Calculated properties

Holes in BaMgSiS4 (P21/m) was studied in HSE06 + SOC, where its thermoelectric power (TEP) at 900 K with doping of 1e+18 per cubic centimetre equals 714 μV/K, its thermoelectric power (TEP) at 900 K with doping of 1e+19 per cubic centimetre equals 515 μV/K, its thermoelectric power (TEP) at 900 K with doping of 1e+20 per cubic centimetre equals 317 μV/K and its thermoelectric power (TEP) at 900 K with doping of 1e+21 per cubic centimetre equals 115 μV/K.
Valence-band holes in Ca4TiN4 (P-1) was studied in r2SCAN + SOC, where its thermoelectric power (TEP) at 900 K with doping of 1e+18 per cubic centimetre equals 789 μV/K, its thermoelectric power (TEP) at 900 K with doping of 1e+19 per cubic centimetre equals 591 μV/K, its thermoelectric power (TEP) at 900 K with doping of 1e+20 per cubic centimetre equals 393 μV/K and its thermoelectric power (TEP) at 900 K with doping of 1e+21 per cubic centimetre equals 204 μV/K.
Conduction-band electrons in SrB2S4 (R-3) was studied in HSE06 + SOC, where its thermoelectric power (TEP) at 900 K with doping of 1e+18 per cubic centimetre equals -769 μV/K, its thermoelectric power (TEP) at 900 K with doping of 1e+19 per cubic centimetre equals -571 μV/K, its thermoelectric power (TEP) at 900 K with doping of 1e+20 per cubic centimetre equals -373 μV/K and its thermoelectric power (TEP) at 900 K with doping of 1e+21 per cubic centimetre equals -174 μV/K.
Holes in CaBi2Te4 (R-3m) was studied in HSE06 + SOC, where its thermoelectric power (TEP) at 900 K with doping of 1e+18 per cubic centimetre equals -63 μV/K, its thermoelectric power (TEP) at 900 K with doping of 1e+19 per cubic centimetre equals 39 μV/K, its thermoelectric power (TEP) at 900 K with doping of 1e+20 per cubic centimetre equals 161 μV/K and its thermoelectric power (TEP) at 900 K with doping of 1e+21 per cubic centimetre equals 69 μV/K.
Within HSE06 + SOC, valence-band holes in Ti2TlC (P63/mmc) is found to have a thermoelectric power (TEP) at 900 K with doping of 1e+18 per cubic centimetre of 24 μV/K, a thermoelectric power (TEP) at 900 K with doping of 1e+19 per cubic centimetre of 24 μV/K, a thermoelectric power (TEP) at 900 K with doping of 1e+20 per cubic centimetre of 24 μV/K and a thermoelectric power (TEP) at 900 K with doping of 1e+21 per cubic centimetre of 23 μV/K.
Holes in SrAu2O4 (I41/a) was studied in HSE06 + SOC, where its thermoelectric power (TEP) at 900 K with doping of 1e+18 per cubic centimetre equals 866 μV/K, its thermoelectric power (TEP) at 900 K with doping of 1e+19 per cubic centimetre equals 668 μV/K, its thermoelectric power (TEP) at 900 K with doping of 1e+20 per cubic centimetre equals 470 μV/K and its thermoelectric power (TEP) at 900 K with doping of 1e+21 per cubic centimetre equals 275 μV/K.
Within HSE06 + SOC, electrons in AgHgVO4 (C2) is found to have a thermoelectric power (TEP) at 900 K with doping of 1e+18 per cubic centimetre of -698 μV/K, a thermoelectric power (TEP) at 900 K with doping of 1e+19 per cubic centimetre of -500 μV/K, a thermoelectric power (TEP) at 900 K with doping of 1e+20 per cubic centimetre of -305 μV/K and a thermoelectric power (TEP) at 900 K with doping of 1e+21 per cubic centimetre of -134 μV/K.
Within HSE06 + SOC, conduction-band electrons in NASICON-type AgTi2(PO4)3 (remark: The electrons are so heavy that they may hop rather than move in bands, which the calculation assumes) is found to have a thermoelectric power (TEP) at 900 K with doping of 1e+18 per cubic centimetre of -871 μV/K, a thermoelectric power (TEP) at 900 K with doping of 1e+19 per cubic centimetre of -672 μV/K, a thermoelectric power (TEP) at 900 K with doping of 1e+20 per cubic centimetre of -474 μV/K and a thermoelectric power (TEP) at 900 K with doping of 1e+21 per cubic centimetre of -279 μV/K.
Within HSE06 + SOC, conduction-band electrons in RuPS (P21/c) is found to have a thermoelectric power (TEP) at 900 K with doping of 1e+18 per cubic centimetre of -699 μV/K, a thermoelectric power (TEP) at 900 K with doping of 1e+19 per cubic centimetre of -550 μV/K, a thermoelectric power (TEP) at 900 K with doping of 1e+20 per cubic centimetre of -354 μV/K and a thermoelectric power (TEP) at 900 K with doping of 1e+21 per cubic centimetre of -174 μV/K.
Conduction-band electrons in Ba5Sb2OSe (P4/mmm) was studied in r2SCAN + SOC (remark: The undoped crystal's own electrons and holes change the coefficient by 10 μV/K or more up to 10¹⁸ per cm³ at 900 K, and the second set's often at heavier doping and lower temperature too. Those values hang on the gap, and on giving electrons and holes the same relaxation time. r2SCAN usually makes a gap too narrow), where its thermoelectric power (TEP) at 900 K with doping of 1e+18 per cubic centimetre equals -392 μV/K, its thermoelectric power (TEP) at 900 K with doping of 1e+19 per cubic centimetre equals -331 μV/K, its thermoelectric power (TEP) at 900 K with doping of 1e+20 per cubic centimetre equals -174 μV/K and its thermoelectric power (TEP) at 900 K with doping of 1e+21 per cubic centimetre equals -107 μV/K.
Within HSE06 + SOC, conduction-band electrons in BaCa2Y6O12 (P-6) is found to have a thermoelectric power (TEP) at 900 K with doping of 1e+18 per cubic centimetre of -646 μV/K, a thermoelectric power (TEP) at 900 K with doping of 1e+19 per cubic centimetre of -448 μV/K, a thermoelectric power (TEP) at 900 K with doping of 1e+20 per cubic centimetre of -248 μV/K and a thermoelectric power (TEP) at 900 K with doping of 1e+21 per cubic centimetre of -39 μV/K.
Within r2SCAN + SOC, conduction-band electrons in CdGaPS (R3m) is found to have a thermoelectric power (TEP) at 900 K with doping of 1e+18 per cubic centimetre of -390 μV/K, a thermoelectric power (TEP) at 900 K with doping of 1e+19 per cubic centimetre of -206 μV/K and a thermoelectric power (TEP) at 900 K with doping of 1e+20 per cubic centimetre of -113 μV/K.
Within r2SCAN+U + SOC, valence-band holes in orthorhombic Li2NiO2 is found to have a thermoelectric power (TEP) at 900 K with doping of 1e+18 per cubic centimetre of 881 μV/K, a thermoelectric power (TEP) at 900 K with doping of 1e+19 per cubic centimetre of 683 μV/K, a thermoelectric power (TEP) at 900 K with doping of 1e+20 per cubic centimetre of 485 μV/K and a thermoelectric power (TEP) at 900 K with doping of 1e+21 per cubic centimetre of 289 μV/K.
Valence-band holes in KAg2PS4 (I-42m) was studied in HSE06 + SOC, where its thermoelectric power (TEP) at 900 K with doping of 1e+18 per cubic centimetre equals 621 μV/K, its thermoelectric power (TEP) at 900 K with doping of 1e+19 per cubic centimetre equals 425 μV/K, its thermoelectric power (TEP) at 900 K with doping of 1e+20 per cubic centimetre equals 247 μV/K and its thermoelectric power (TEP) at 900 K with doping of 1e+21 per cubic centimetre equals 122 μV/K.
Conduction-band electrons in AuInO2 (R-3m) was studied in HSE06 + SOC, where its thermoelectric power (TEP) at 900 K with doping of 1e+18 per cubic centimetre equals -409 μV/K, its thermoelectric power (TEP) at 900 K with doping of 1e+19 per cubic centimetre equals -332 μV/K and its thermoelectric power (TEP) at 900 K with doping of 1e+20 per cubic centimetre equals -153 μV/K.
Within r2SCAN + SOC, conduction-band electrons in Sr2MgBi2 (Cmc21) (remark: The undoped crystal's own electrons and holes change the coefficient by 10 μV/K or more up to 10¹⁸ per cm³ at 600 K and up to 10¹⁹ at 900 K, and the second set's often at heavier doping and lower temperature too. Those values hang on the gap, and on giving electrons and holes the same relaxation time. r2SCAN usually makes a gap too narrow. HSE06 gives these bands a gap of 0.47 eV) is found to have a thermoelectric power (TEP) at 900 K with doping of 1e+18 per cubic centimetre of -221 μV/K, a thermoelectric power (TEP) at 900 K with doping of 1e+19 per cubic centimetre of -326 μV/K, a thermoelectric power (TEP) at 900 K with doping of 1e+20 per cubic centimetre of -161 μV/K and a thermoelectric power (TEP) at 900 K with doping of 1e+21 per cubic centimetre of -69 μV/K.
Electrons in In2SiTe (I-42d) was studied in HSE06 + SOC, where its thermoelectric power (TEP) at 900 K with doping of 1e+18 per cubic centimetre equals -406 μV/K, its thermoelectric power (TEP) at 900 K with doping of 1e+19 per cubic centimetre equals -257 μV/K and its thermoelectric power (TEP) at 900 K with doping of 1e+20 per cubic centimetre equals -188 μV/K.
Conduction-band electrons in ordered W0.5Mo0.5S2 (P-6m2) was studied in HSE06 + SOC, where its thermoelectric power (TEP) at 900 K with doping of 1e+18 per cubic centimetre equals -704 μV/K, its thermoelectric power (TEP) at 900 K with doping of 1e+19 per cubic centimetre equals -507 μV/K, its thermoelectric power (TEP) at 900 K with doping of 1e+20 per cubic centimetre equals -314 μV/K and its thermoelectric power (TEP) at 900 K with doping of 1e+21 per cubic centimetre equals -147 μV/K.
Conduction-band electrons in MgBeSi2P4 (I-4) was studied in HSE06 + SOC, where its thermoelectric power (TEP) at 900 K with doping of 1e+18 per cubic centimetre equals -575 μV/K, its thermoelectric power (TEP) at 900 K with doping of 1e+19 per cubic centimetre equals -381 μV/K, its thermoelectric power (TEP) at 900 K with doping of 1e+20 per cubic centimetre equals -213 μV/K and its thermoelectric power (TEP) at 900 K with doping of 1e+21 per cubic centimetre equals -95 μV/K.
Within HSE06 + SOC, holes in Ag2CdGeS4 (Pmn21) is found to have a thermoelectric power (TEP) at 900 K with doping of 1e+18 per cubic centimetre of 710 μV/K, a thermoelectric power (TEP) at 900 K with doping of 1e+19 per cubic centimetre of 512 μV/K, a thermoelectric power (TEP) at 900 K with doping of 1e+20 per cubic centimetre of 319 μV/K and a thermoelectric power (TEP) at 900 K with doping of 1e+21 per cubic centimetre of 150 μV/K.
Within HSE06 + SOC, conduction-band electrons in PtGeSe3 (C2/m) is found to have a thermoelectric power (TEP) at 900 K with doping of 1e+18 per cubic centimetre of -530 μV/K, a thermoelectric power (TEP) at 900 K with doping of 1e+19 per cubic centimetre of -335 μV/K, a thermoelectric power (TEP) at 900 K with doping of 1e+20 per cubic centimetre of -171 μV/K and a thermoelectric power (TEP) at 900 K with doping of 1e+21 per cubic centimetre of -95 μV/K.
Conduction-band electrons in LaMg2NbN4 (Pmn21) was studied in r2SCAN + SOC, where its thermoelectric power (TEP) at 900 K with doping of 1e+18 per cubic centimetre equals -616 μV/K, its thermoelectric power (TEP) at 900 K with doping of 1e+19 per cubic centimetre equals -419 μV/K, its thermoelectric power (TEP) at 900 K with doping of 1e+20 per cubic centimetre equals -233 μV/K and its thermoelectric power (TEP) at 900 K with doping of 1e+21 per cubic centimetre equals -116 μV/K.
Within r2SCAN + SOC, valence-band holes in Sb(SeO3)F (P21/m) is found to have a thermoelectric power (TEP) at 900 K with doping of 1e+18 per cubic centimetre of 804 μV/K, a thermoelectric power (TEP) at 900 K with doping of 1e+19 per cubic centimetre of 605 μV/K, a thermoelectric power (TEP) at 900 K with doping of 1e+20 per cubic centimetre of 408 μV/K and a thermoelectric power (TEP) at 900 K with doping of 1e+21 per cubic centimetre of 213 μV/K.
Within r2SCAN + SOC, valence-band holes in Mg2V2O7 (C2/c) (remark: The holes are so heavy that they may hop rather than move in bands, which the calculation assumes) is found to have a thermoelectric power (TEP) at 900 K with doping of 1e+18 per cubic centimetre of 854 μV/K, a thermoelectric power (TEP) at 900 K with doping of 1e+19 per cubic centimetre of 655 μV/K, a thermoelectric power (TEP) at 900 K with doping of 1e+20 per cubic centimetre of 457 μV/K and a thermoelectric power (TEP) at 900 K with doping of 1e+21 per cubic centimetre of 260 μV/K.
Within r2SCAN + SOC, valence-band holes in MgAu2F8 (P21/c) (remark: The holes are so heavy that they may hop rather than move in bands, which the calculation assumes) is found to have a thermoelectric power (TEP) at 900 K with doping of 1e+18 per cubic centimetre of 876 μV/K, a thermoelectric power (TEP) at 900 K with doping of 1e+19 per cubic centimetre of 678 μV/K, a thermoelectric power (TEP) at 900 K with doping of 1e+20 per cubic centimetre of 479 μV/K and a thermoelectric power (TEP) at 900 K with doping of 1e+21 per cubic centimetre of 279 μV/K.
Electrons in SrCaP2 (P-62m) was studied in HSE06 + SOC, where its thermoelectric power (TEP) at 900 K with doping of 1e+18 per cubic centimetre equals -701 μV/K, its thermoelectric power (TEP) at 900 K with doping of 1e+19 per cubic centimetre equals -518 μV/K, its thermoelectric power (TEP) at 900 K with doping of 1e+20 per cubic centimetre equals -328 μV/K and its thermoelectric power (TEP) at 900 K with doping of 1e+21 per cubic centimetre equals -157 μV/K.
Holes in Ba5Bi2O2 (C2/m) was studied in HSE06 + SOC, where its thermoelectric power (TEP) at 900 K with doping of 1e+18 per cubic centimetre equals 539 μV/K, its thermoelectric power (TEP) at 900 K with doping of 1e+19 per cubic centimetre equals 523 μV/K, its thermoelectric power (TEP) at 900 K with doping of 1e+20 per cubic centimetre equals 327 μV/K and its thermoelectric power (TEP) at 900 K with doping of 1e+21 per cubic centimetre equals 128 μV/K.
Within r2SCAN + SOC, valence-band holes in C9H7NaO7 (P-1) is found to have a thermoelectric power (TEP) at 900 K with doping of 1e+18 per cubic centimetre of 740 μV/K, a thermoelectric power (TEP) at 900 K with doping of 1e+19 per cubic centimetre of 541 μV/K, a thermoelectric power (TEP) at 900 K with doping of 1e+20 per cubic centimetre of 342 μV/K and a thermoelectric power (TEP) at 900 K with doping of 1e+21 per cubic centimetre of 137 μV/K.
Valence-band holes in CaAgVO4 (Pnma) was studied in r2SCAN + SOC, where its thermoelectric power (TEP) at 900 K with doping of 1e+18 per cubic centimetre equals 815 μV/K, its thermoelectric power (TEP) at 900 K with doping of 1e+19 per cubic centimetre equals 616 μV/K, its thermoelectric power (TEP) at 900 K with doping of 1e+20 per cubic centimetre equals 418 μV/K and its thermoelectric power (TEP) at 900 K with doping of 1e+21 per cubic centimetre equals 220 μV/K.
Conduction-band electrons in K2Pt(CN)6 (P-31m) was studied in r2SCAN + SOC (remark: The electrons are so heavy that they may hop rather than move in bands, which the calculation assumes), where its thermoelectric power (TEP) at 900 K with doping of 1e+18 per cubic centimetre equals -799 μV/K, its thermoelectric power (TEP) at 900 K with doping of 1e+19 per cubic centimetre equals -600 μV/K, its thermoelectric power (TEP) at 900 K with doping of 1e+20 per cubic centimetre equals -401 μV/K and its thermoelectric power (TEP) at 900 K with doping of 1e+21 per cubic centimetre equals -197 μV/K.
Within HSE06 + SOC, conduction-band electrons in Ag2PO3F (C2/c) is found to have a thermoelectric power (TEP) at 900 K with doping of 1e+18 per cubic centimetre of -541 μV/K, a thermoelectric power (TEP) at 900 K with doping of 1e+19 per cubic centimetre of -344 μV/K and a thermoelectric power (TEP) at 900 K with doping of 1e+20 per cubic centimetre of -159 μV/K.
Within HSE06 + SOC, conduction-band electrons in Ba2ZnAs2 (Ibam) is found to have a thermoelectric power (TEP) at 900 K with doping of 1e+18 per cubic centimetre of -605 μV/K, a thermoelectric power (TEP) at 900 K with doping of 1e+19 per cubic centimetre of -447 μV/K, a thermoelectric power (TEP) at 900 K with doping of 1e+20 per cubic centimetre of -266 μV/K and a thermoelectric power (TEP) at 900 K with doping of 1e+21 per cubic centimetre of -133 μV/K.